{"formula": "K2TiSi6O15", "sg": "P21", "xc": "DFT (r2SCAN)", "electric field gradient Vzz at Ti [×10²¹ V/m²]": 1.37, "asymmetry parameter of the electric field gradient at Ti": 0.10, "Ti quadrupolar coupling constant CQ (absolute value) [MHz]": 8.16, "maximum titanium nuclear quadrupole resonance (NQR) frequency [MHz]": 1.75}
{"formula": "CaSb6S8I4", "sg": "P-1", "xc": "r2SCAN+rVV10", "cell volume per atom [A^3/atom]": 29.5}
{"formula": "ScTaRh2Bi2", "sg": "Pmn21", "xc": "DFT (r2SCAN)", "electron DOS effective mass [m₀]": 2.0, "effective density of states in the conduction band at 300 K [cm^-3]": 7e+19, "ΔE to next CB [eV]": 0.00, "valence-band hole effective mass [m₀]": 0.58, "valence band DOS mass [m₀]": 1.1, "effective density of states for holes at T = 300 K [cm^-3]": 2.7e+19}
{"formula": "LiNbO2", "sg": "R3m", "case": "N_O center, under growth conditions most conducive to the defect, on the 3a site at (0, 0, 0.59)", "xc": "r2SCAN with HSE06 band edges", "charge-state 0 formation energy (EF at the VB maximum) [eV]": 1.26, "charge-state -1 formation energy (EF at the VB maximum) [eV]": 1.30}
{"formula": "ordered Hf0.5Zr0.5W2", "sg": "F-43m", "xc": "mBEEF", "ΔEf [eV/atom]": -0.17}
{"formula": "YInAl6N8", "sg": "Pm", "case": "V_Al^0 center (site 2 of 6), supercell size: 32 atoms", "xc": "hybrid DFT (HSE06)", "calculated HOMO-LUMO gap [eV]": 1.540, "total magnetization of the cell [μ_B]": 1, "maximum spin magnetic moment on a single atom [μ_B]": 0.536}
{"formula": "Sc2Pt4GaSn", "sg": "Amm2", "xc": "DFT (r2SCAN)", "electric field gradient Vzz at Ga [×10²¹ V/m²]": 3.71, "asymmetry parameter of the electric field gradient at Ga": 0.75, "Ga quadrupolar coupling constant CQ (absolute value) [MHz]": 15.3, "maximum gallium nuclear quadrupole resonance (NQR) frequency [MHz]": 8.35, "electric field gradient Vzz at Sn [×10²¹ V/m²]": 15.7, "asymmetry parameter of the electric field gradient at Sn": 0.20}
{"formula": "MgZn5S3Se3", "sg": "P3m1", "case": "-1.2% biaxial strain in the (0001) plane", "xc": "DFT (r2SCAN)", "lowest zone-center optical phonon frequency (negative if imaginary) [1/cm]": 32.16, "⟨ε∞⟩": 5.515, "direction-averaged n(0)": 2.348, "extraordinary minus ordinary refractive index": 0.002}
{"formula": "Pn-3m SiC2N4(110) with a R-3m RbDyO2(0001) overlayer", "xc": "r2SCAN+rVV10", "ideal work of separation [J/m²]": 0.21, "minimum atom–atom distance between film and substrate [Å]": 3.00, "interfacial dipole [eV]": -4.31}
{"formula": "NaYMgWO6", "sg": "P21", "xc": "DFT (r2SCAN)", "cell volume per atom [A^3/atom]": 11.4}
{"formula": "Mg on top of amorphous Al2O3", "xc": "r2SCAN with HSE06 band edges", "remark": "a learned potential made the glass; doubtful", "hole barrier height [eV]": 4.96}
{"formula": "Mg2Mo3O8", "sg": "P63mc", "case": "Li_Mg center, 2b position, fractional coordinates 1/3, 2/3, 0", "xc": "r2SCAN with HSE06 band edges", "remark": "further charges may be stable", "emission FWHM at 300 K for electron capture in charge state 0 [eV]": 0.54}
{"formula": "Pd2OCl2", "sg": "I41/amd", "case": "(001) surface, ending in half a plane of Pd over Cl, from the bulk band edges", "xc": "DFT (r2SCAN)", "E_vac − E_CBM [eV]": 6.07}
{"formula": "ZrRh4Ir", "sg": "P4/mmm", "xc": "DFT (r2SCAN)", "modulus of elasticity in shear [GPa]": 139, "Young's modulus (Y) [GPa]": 354}
{"formula": "WRh3/6H-SiC(000-1) interface", "xc": "DFT (r2SCAN)", "interface energy E_int [J/m²]": 0.28}
{"formula": "NiAs-type BaO", "sg": "P63/mmc", "case": "C on O's site", "xc": "r2SCAN with HSE06 band edges", "(-2/-1) charge transition level above the VBM [eV]": 3.49}
{"formula": "NiMoCl6", "sg": "R-3", "xc": "DFT (r2SCAN)", "net magnetization [μ_B/atom]": 0.00}
{"formula": "C2/c Cu6Sn5(110) with an Im-3m V(100) overlayer", "xc": "r2SCAN+rVV10", "ideal work of separation [J/m²]": 3.52, "minimum atom–atom distance between film and substrate [Å]": 2.48, "work function difference (V minus Cu6Sn5) [eV]": -0.670}
{"formula": "RbSmO2", "sg": "R-3m", "case": "H_i center", "xc": "hybrid DFT (HSE06)", "remark": "4f levels left out", "(-1/+1) charge transition level above the VBM [eV]": 3.61, "(-1/+1) charge transition level below the CBM [eV]": 1.32}
{"formula": "RbNaBi2O4", "sg": "C2", "xc": "r2SCAN shifted to the HSE06 gap", "absorption threshold for vertical transitions at α = 1 μm⁻¹ [eV]": 3.27, "calculated optical absorption onset relative to Eg [eV]": 0.18, "absorption threshold for vertical transitions at α = 10 μm⁻¹ [eV]": 4.16, "direct optical absorption coefficient α at λ = 589 nm [per μm]": 0.00, "ideal solar cell efficiency η (thickness L = 0.5 μm, direct absorption) [%]": 2.3}
{"formula": "Sr3ZnAl4", "sg": "Pmmn", "xc": "DFT (r2SCAN)", "Zn 3d PDOS per atom integrated over occupied states": 10, "occupied Zn 3d band center relative to the Fermi level [eV]": -7.55, "Al 3p PDOS per atom integrated over occupied states": 2.8, "occupied Al 3p band center relative to the Fermi level [eV]": -2.11}
{"formula": "CeTaO4Br", "sg": "C2/m", "xc": "DFT (r2SCAN)", "calculated VBM–CBM gap [eV]": 0.77}
{"formula": "In4As3Bi", "sg": "P-43m", "xc": "hybrid DFT (HSE06)", "lowest zone-center optical phonon frequency (negative if imaginary) [1/cm]": 42.69}
{"formula": "Ge5C3", "sg": "I-42m", "xc": "GFN1-xTB (tight binding)", "elastic tensor component C33 [GPa]": 196.1, "elastic tensor component C44 [GPa]": 86.81, "highest phonon frequency at q = 0 for the cell used in the calculation [1/cm]": 538.5, "Poisson's ratio from the Hill-averaged bulk and shear moduli": 0.252, "HV (empirical estimate) [GPa]": 10.99, "aggregate compressional wave velocity VP [km s⁻¹]": 6.333}
{"formula": "Ba2MgBi2", "sg": "Ibam", "case": "conduction electrons", "xc": "HSE06 with spin–orbit coupling", "S (600 K, doping 1e+18 cm⁻³) [μV/K]": -448, "S (600 K, doping 1e+19 cm⁻³) [μV/K]": -360, "S (600 K, doping 1e+20 cm⁻³) [μV/K]": -195, "S (600 K, doping 1e+21 cm⁻³) [μV/K]": -81}
{"formula": "Zr6FeGe2", "sg": "P-62m", "xc": "DFT (r2SCAN)", "Zr 4d PDOS per atom integrated over occupied states": 3.1, "occupied Zr 4d band center relative to the Fermi level [eV]": -1.60, "Fe 3d PDOS per atom integrated over occupied states": 6.7, "occupied Fe 3d band center relative to the Fermi level [eV]": -2.42, "Ge 4s PDOS per atom integrated over occupied states": 1.4, "occupied Ge 4s band center relative to the Fermi level [eV]": -8.74}
{"formula": "Ca2ScAu4Ga3", "sg": "P-4m2", "xc": "DFT (r2SCAN)", "CIE 1976 lightness": 82, "a* coordinate in CIELAB color space": 0.00, "colour coordinate b*": 1, "C*": 1}
{"formula": "mawbyite (PbFe2(AsO4)2(OH)2)", "xc": "r2SCAN+U", "second-order elastic constant C11 [GPa]": 154, "second-order elastic constant C12 [GPa]": 62.2, "second-order elastic constant C13 [GPa]": 70.4, "second-order elastic constant C22 [GPa]": 167, "second-order elastic constant C23 [GPa]": 62.7, "second-order elastic constant C33 [GPa]": 144}
{"formula": "Sr3ScTa2O9", "sg": "P-3m1", "xc": "DFT (r2SCAN)", "(ρλ)_max (worst transport axis) [×10⁻¹⁶ Ω m²]": 26.6}
{"formula": "RbAgHg2Br6", "sg": "C2/c", "xc": "r2SCAN+rVV10", "ΔEf [eV/atom]": -0.75}
{"formula": "Pt4InBi12", "sg": "Im-3", "xc": "r2SCAN+rVV10", "modulus of elasticity in shear [GPa]": 22.0, "Young's modulus (Y) [GPa]": 60.3, "Poisson's ratio σ": 0.37, "crystallographic density Dx [g/cc]": 11.7, "inverse volume compressibility [GPa]": 77.5, "A^U": 0.70}
{"formula": "Al0.9375Ga0.0625As0.3125P0.25Sb0.4375/Ge on Cd0.625Mg0.375S(110)", "xc": "HSE06 with spin–orbit coupling", "remark": "this method failed a lab check: barrier for electrons", "conduction band offset of Ge with respect to Al0.9375Ga0.0625As0.3125P0.25Sb0.4375 [eV]": -0.326}